crystal  symmetry  case  functional  remark  result
CaZn3O4  Cm  N on O's site, site 2a at 0.31 0 0.29, in the growth that favours it most  r²SCAN with HSE06 band edges  further charges may be stable  ΔE$_{f}$(q = +3) with the Fermi energy at the VBM -0.58 eV; ΔE$_{f}$(q = +2) with the Fermi energy at the VBM 0.41 eV; ΔE$_{f}$(q = 0) with the Fermi energy at the VBM 2.21 eV; ΔE$_{f}$(q = -1) with the Fermi energy at the VBM 3.98 eV
Ba$_{5}$Si$_{2}$N$_{6}$  P2$_{1}$2$_{1}$2$_{1}$  Si$_{\mathrm{N}}$, Wyckoff position 4a at (0.14, 0.56, 0.56), chemical potentials set by the host's decomposition phases  r²SCAN with HSE06 band edges  further charges may be stable  ΔE$_{f}$(q = +2) with the Fermi energy at the VBM 3.62 eV; ΔE$_{f}$(q = +1) with the Fermi energy at the VBM 4.73 eV; ΔE$_{f}$(q = 0) with the Fermi energy at the VBM 6.28 eV; ΔE$_{f}$(q = -1) with the Fermi energy at the VBM 7.77 eV
Ba$_{2}$BiInS$_{5}$  Cmc2$_{1}$  H$_{\mathrm{i}}$, at the chemical potential limit most favorable to the defect  r²SCAN+rVV10 with HSE06 band edges  -  ΔE$_{f}$(q = +1) with the Fermi energy at the VBM 0.10 eV; ΔE$_{f}$(q = -1) with the Fermi energy at the VBM 3.47 eV
Ba$_{3}$ZnNb$_{2}$O$_{9}$  P$\bar{3}$m1  Li$_{\mathrm{Zn}}$, at the chemical potential limit most favorable to the defect  r²SCAN with HSE06 band edges  -  ΔE$_{f}$(q = -1) with the Fermi energy at the VBM 1.91 eV